HSE06+D3 run on D019 Mg3Cd finished: unit cell volume = 162.3 Å³, number of formula units Z = 2
MACE-MPA-0 (machine-learned potential) run on ordered Ge0.5Si0.5O2 (space group Pmn21, #31) finished: unit cell volume (12 atoms) = 106.6 Å³
r2SCAN run on TiNb2MoN4 (space group R3m) finished: unit cell volume (hexagonal axes) = 246.0 Å³, number of formula units Z = 3
HISS run on KRbLaYTe3S (space group Pm, #6) finished: unit cell volume = 288.8 Å³, number of atoms in the cell = 8, volume per atom = 36.10 Å³
r2SCAN run on MgTi3 (space group P63/mmc, #194) finished: unit cell volume = 149.1 Å³, number of formula units Z = 2
PBEsol run on hafnium monosilicide (space group C2/c, #15) finished: unit cell volume = 133.0 Å³, number of formula units Z = 4
PBEsol run on Ti3Pt2NiSi3 (space group Cm, #8) finished: unit cell volume (36 atoms) = 567.4 Å³
PBEsol run on CsZn2I5 (space group C2) finished: unit cell volume (Z = 2) = 641.1 Å³, volume per atom = 40.07 Å³
AM05 run on zinc-blende SiGe (space group F-43m) finished: unit cell volume = 172.1 Å³, number of formula units Z = 4, volume per atom = 21.52 Å³
EAM (force field) run on CoNi2Pt3Cu6 (space group C2/m, #12) finished: unit cell volume = 291.0 Å³, number of atoms in the cell = 24
BEEF-vdW run on MoVS2Se2 (space group P3m1, #156) finished: unit cell volume = 124.2 Å³, number of formula units Z = 1
LDA run on vanadium ditelluride (space group P-3m1, #164) (remark: doubtful) finished: unit cell volume (3 atoms) = 67.92 Å³
HISS run on VTa2 (space group I4/mmm) finished: unit cell volume (6 atoms) = 98.83 Å³, volume per atom = 16.47 Å³
r2SCAN run on Sc5MgSi (space group C2/m, #12) finished: unit cell volume = 639.2 Å³, number of formula units Z = 4
BEEF-vdW run on ScFBrI (space group R3m, #160) finished: unit cell volume (hexagonal axes, Z = 3) = 305.1 Å³
r2SCAN+rVV10 run on CsCu2I3 (space group Cmcm, #63) finished: unit cell volume (Z = 4) = 813.4 Å³, volume per atom = 33.89 Å³
SevenNet-l3i5 (machine-learned potential) run on NaZnAs (space group P4/nmm, #129) finished: unit cell volume (6 atoms) = 125.4 Å³
PBEsol run on rhombohedral lanthanum oxyfluoride finished: unit cell volume (hexagonal axes) = 280.2 Å³, number of formula units Z = 6
r2SCAN run on Ca5Au2Tl4 (space group Pbam, #55) finished: unit cell volume = 588.1 Å³, number of atoms in the cell = 22, volume per atom = 26.73 Å³
PBEsol run on low-temperature LaIr2Si2 finished: unit cell volume = 172.4 Å³, number of formula units Z = 2
r2SCAN run on Y2PtGa (space group P4/mmm, #123) finished: unit cell volume (4 atoms) = 87.96 Å³, volume per atom = 21.99 Å³
r2SCAN run on LuScN2 (space group R-3m, #166) finished: unit cell volume (hexagonal axes) = 148.0 Å³, number of atoms in the cell = 12
HSE06+D3(BJ) run on LuH2Br (space group R-3m, #166) finished: unit cell volume (hexagonal axes) = 338.3 Å³, number of formula units Z = 6
MACE-MPA-0 (machine-learned potential) run on NaAuO (space group Cmme) finished: unit cell volume (Z = 4) = 232.1 Å³